Simulation summary

Rh2VGe (space group Pmmn, #59) by r2SCAN → EFG Vzz (Rh) -2.60 ×10²¹ V/m², (Vxx − Vyy)/Vzz at the Rh site 0.56, EFG Vzz (V) -2.46 ×10²¹ V/m², (Vxx − Vyy)/Vzz at the V site 0.57, abs(CQ) for V 3.10 MHz, highest ν_NQR(V) 0.641 MHz
Zn4B6O12Te (space group I-43m, #217) by r2SCAN → EFG Vzz (Zn) -0.56 ×10²¹ V/m², (Vxx − Vyy)/Vzz at the Zn site 0.00, abs(CQ) for Zn 1.65 MHz, highest ν_NQR(Zn) 0.495 MHz, EFG Vzz (B) -0.138 ×10²¹ V/m², (Vxx − Vyy)/Vzz at the B site 0.00
Sr4CaFe2O6S2 (space group P-4m2, #115) by r2SCAN → EFG Vzz (S) 1.59 ×10²¹ V/m², (Vxx − Vyy)/Vzz at the S site 0.29, abs(CQ) for S 2.67 MHz, highest ν_NQR(S) 1.35 MHz
ordered SbTe0.5S2.5 (space group Cmcm, #63) by r2SCAN+rVV10 → EFG Vzz (Sb) -18.8 ×10²¹ V/m², (Vxx − Vyy)/Vzz at the Sb site 0.41, abs(CQ) for Sb 247 MHz, highest ν_NQR(Sb) 71.9 MHz, EFG Vzz (Te) -22.4 ×10²¹ V/m², (Vxx − Vyy)/Vzz at the Te site 0.25
LaRh2PtB (space group P4/mmm, #123) by r2SCAN → EFG Vzz (La) 3.91 ×10²¹ V/m², (Vxx − Vyy)/Vzz at the La site 0.00, abs(CQ) for La 19.5 MHz, highest ν_NQR(La) 4.18 MHz, (Vxx − Vyy)/Vzz at the Rh site 0.90
Nb2RuSi2 (space group P4/mbm, #127) by r2SCAN → EFG Vzz (Nb) -5.59 ×10²¹ V/m², (Vxx − Vyy)/Vzz at the Nb site 0.67, abs(CQ) for Nb 43.3 MHz, highest ν_NQR(Nb) 6.94 MHz, EFG Vzz (Ru) -0.65 ×10²¹ V/m², (Vxx − Vyy)/Vzz at the Ru site 0.00
RbVBr3 (space group P-3c1, #165) by r2SCAN+U+rVV10 → EFG Vzz (Rb) 1.55 ×10²¹ V/m², (Vxx − Vyy)/Vzz at the Rb site 0.13, abs(CQ) for Rb 5.01 MHz, highest ν_NQR(Rb) 2.51 MHz
ZnAl2(SeO3)4 (space group Pc, #7) by r2SCAN → EFG Vzz (Zn) 4.62 ×10²¹ V/m², (Vxx − Vyy)/Vzz at the Zn site 0.76, abs(CQ) for Zn 13.6 MHz, highest ν_NQR(Zn) 3.75 MHz
V5C2 (space group C2/c, #15) by r2SCAN → EFG Vzz (C) 0.92 ×10²¹ V/m², (Vxx − Vyy)/Vzz at the C site 0.41
Ca3Cd(CO3)4 (space group R32) by r2SCAN → EFG Vzz (Ca) -1.90 ×10²¹ V/m², (Vxx − Vyy)/Vzz at the Ca site 0.45, abs(CQ) for Ca 1.88 MHz, highest ν_NQR(Ca) 0.394 MHz, EFG Vzz (Cd) -2.29 ×10²¹ V/m², (Vxx − Vyy)/Vzz at the Cd site 0.00
Hf3Co6Si2 (space group Im-3m, #229) by r2SCAN → EFG Vzz (Hf) 3.18 ×10²¹ V/m², (Vxx − Vyy)/Vzz at the Hf site 0.00, abs(CQ) for Hf 259 MHz, highest ν_NQR(Hf) 55.4 MHz, EFG Vzz (Co) -2.27 ×10²¹ V/m², (Vxx − Vyy)/Vzz at the Co site 1
YPdScSe3 (space group Cmcm, #63) by r2SCAN → EFG Vzz (Y) 3.94 ×10²¹ V/m², (Vxx − Vyy)/Vzz at the Y site 0.77, EFG Vzz (Sc) 0.89 ×10²¹ V/m², (Vxx − Vyy)/Vzz at the Sc site 0.87, abs(CQ) for Sc 4.75 MHz, highest ν_NQR(Sc) 0.936 MHz
CaRh2In (space group P4/mmm) by r2SCAN → EFG Vzz (In) 5.54 ×10²¹ V/m², (Vxx − Vyy)/Vzz at the In site 0.00, abs(CQ) for In 103 MHz, highest ν_NQR(In) 17.2 MHz
EuAsO2Br (space group P21/m) by r2SCAN → EFG Vzz (Eu) 9.15 ×10²¹ V/m², (Vxx − Vyy)/Vzz at the Eu site 0.75, abs(CQ) for Eu 200 MHz, highest ν_NQR(Eu) 55.0 MHz, EFG Vzz (As) -28.3 ×10²¹ V/m², (Vxx − Vyy)/Vzz at the As site 0.89
K2NiF4-type Ca2SiO4 (space group I4/mmm, #139) by r2SCAN → EFG Vzz (Ca) -1.34 ×10²¹ V/m², (Vxx − Vyy)/Vzz at the Ca site 0.00, abs(CQ) for Ca 1.32 MHz, highest ν_NQR(Ca) 0.284 MHz, EFG Vzz (Si) -1.93 ×10²¹ V/m², (Vxx − Vyy)/Vzz at the Si site 0.00
Mg4Ag2Zn (space group R-3m) by r2SCAN → EFG Vzz (Ag) -0.41 ×10²¹ V/m², (Vxx − Vyy)/Vzz at the Ag site 0.00, EFG Vzz (Zn) 0.26 ×10²¹ V/m², (Vxx − Vyy)/Vzz at the Zn site 0.00, abs(CQ) for Zn 0.781 MHz, highest ν_NQR(Zn) 0.234 MHz